Simulation summary

Task: estimate the r2SCAN result for Co$_6$ScGe$_4$Si$_2$ in P6/mmm.
Answer: CIELAB lightness L* 69, a* 1, colour coordinate b* -11 and chroma C* 11

Task: estimate the r2SCAN result for BiGa$_2$Rh$_5$Y$_2$ in P4/mbm.
Answer: CIELAB lightness L* 77, a* -2, colour coordinate b* 7 and chroma C* 7

Task: estimate the r2SCAN result for Pt$_6$Pd$_5$Sc in Immm.
Answer: CIELAB lightness L* 85, a* 3, colour coordinate b* 2 and chroma C* 4

Q: What does r2SCAN give for In$_2$AuCa$_3$ in P4/mmm?
A: The CIELAB lightness L* is 80, the a* is 7, the colour coordinate b* is 7 and the chroma C* is 10.

Q: What does r2SCAN give for Bi$_2$RhHf$_6$ in P-62m?
A: The CIELAB lightness L* is 78, the a* is 0.00, the colour coordinate b* is 4 and the chroma C* is 4.

Q: What does r2SCAN give for Pt$_7$TaSr$_2$P$_3$ in I-4m2?
A: The CIELAB lightness L* is 74, the a* is 3, the colour coordinate b* is 1 and the chroma C* is 3.

Q: What does r2SCAN give for Ga$_3$Cu in Immm?
A: The CIELAB lightness L* is 91, the a* is -2, the colour coordinate b* is -3 and the chroma C* is 4.

Q: What does r2SCAN give for GaPt$_8$Ba$_3$ in R3m?
A: The CIELAB lightness L* is 77, the a* is 1, the colour coordinate b* is 2 and the chroma C* is 2.

Q: What does r2SCAN give for Nb$_4$C$_2$SbAs in P-6m2?
A: The CIELAB lightness L* is 79, the a* is -1, the colour coordinate b* is 5 and the chroma C* is 6.

Task: estimate the r2SCAN result for Sr2Pd21As6 in Fm-3m.
Answer: CIELAB lightness L* 78, a* 1, colour coordinate b* 8 and chroma C* 8

Task: estimate the r2SCAN result for UNi4Al in F-43m.
Answer: CIELAB lightness L* 78, a* 1, colour coordinate b* -5 and chroma C* 5

Q: What does r2SCAN give for InAu$_4$Y in Cmmm?
A: The CIELAB lightness L* is 82, the a* is -1, the colour coordinate b* is 3 and the chroma C* is 4.

Q: What does r2SCAN give for In$_7$Au$_2$Sr$_3$ in R-3m?
A: The CIELAB lightness L* is 85, the a* is 1, the colour coordinate b* is 6 and the chroma C* is 6.

Task: estimate the r2SCAN result for Zn$_2$Pt$_2$MgSr in P-3m1.
Answer: CIELAB lightness L* 82, a* -5, colour coordinate b* 6 and chroma C* 8

Task: estimate the r2SCAN result for CrPd3 in I4/mmm.
Answer: CIELAB lightness L* 81, a* 3, colour coordinate b* 5 and chroma C* 6

Q: What does r2SCAN give for Ga$_4$Eu$_3$Ge$_6$ in C2/m?
A: The CIELAB lightness L* is 77, the a* is 0.00, the colour coordinate b* is -2 and the chroma C* is 2.

Q: What does r2SCAN give for Ga$_5$PdRu$_4$ in P4/mmm?
A: The CIELAB lightness L* is 69, the a* is -1, the colour coordinate b* is -5 and the chroma C* is 5.

Q: What does r2SCAN give for InAu$_6$Cu in P4/mmm?
A: The CIELAB lightness L* is 79, the a* is 13, the colour coordinate b* is 4 and the chroma C* is 14.

Q: What does r²SCAN+rVV10 give for ScCuTe$_2$ in P2/m?
A: The CIELAB lightness L* is 68, the a* is 2, the colour coordinate b* is -4 and the chroma C* is 4.

Task: estimate the r2SCAN result for SnAg$_3$ in Imm2.
Answer: CIELAB lightness L* 90, a* -1, colour coordinate b* 5 and chroma C* 5

Task: estimate the r2SCAN result for Zn$_5$Ir$_2$Ba in Immm.
Answer: CIELAB lightness L* 81, a* -4, colour coordinate b* 4 and chroma C* 5

Task: estimate the r²SCAN+rVV10 result for RhPt$_3$Te$_8$ in R-3m.
Answer: CIELAB lightness L* 76, a* -1, colour coordinate b* 3 and chroma C* 3

Q: What does r2SCAN give for YPd4ZnAl2 in R-3m?
A: The CIELAB lightness L* is 83, the a* is 3, the colour coordinate b* is 13 and the chroma C* is 13.

Task: estimate the r2SCAN result for CdMg$_3$Y$_4$ in P4/mmm.
Answer: CIELAB lightness L* 77, a* 2, colour coordinate b* -1 and chroma C* 2

Task: estimate the r²SCAN+rVV10 result for Y4BiSbSe2 in P2/m.
Answer: CIELAB lightness L* 61, a* 3, colour coordinate b* -8 and chroma C* 8

Task: estimate the r2SCAN result for Cu$_2$Ni$_3$Ba in P6/mmm.
Answer: CIELAB lightness L* 79, a* 1, colour coordinate b* 4 and chroma C* 4

Task: estimate the r2SCAN result for In$_3$ZnZr$_2$ in Cmmm.
Answer: CIELAB lightness L* 76, a* -1, colour coordinate b* -1 and chroma C* 1

Task: estimate the r2SCAN result for Fe$_3$MnSi$_8$ in P4/mmm.
Answer: CIELAB lightness L* 72, a* -1, colour coordinate b* 1 and chroma C* 2

Task: estimate the r2SCAN result for AuCo$_2$Ge$_4$ in R-3m.
Answer: CIELAB lightness L* 76, a* 2, colour coordinate b* 0.00 and chroma C* 2

Task: estimate the r2SCAN result for Sc$_4$YS$_6$ in Cmcm.
Answer: CIELAB lightness L* 43, a* 30, colour coordinate b* -1 and chroma C* 30

Q: What does r2SCAN give for Sn$_{12}$Pd$_4$Ca in Im-3?
A: The CIELAB lightness L* is 86, the a* is -2, the colour coordinate b* is 2 and the chroma C* is 3.

Q: What does r2SCAN give for AlCuPd$_2$ in Fm-3m?
A: The CIELAB lightness L* is 80, the a* is 0.00, the colour coordinate b* is 10 and the chroma C* is 10.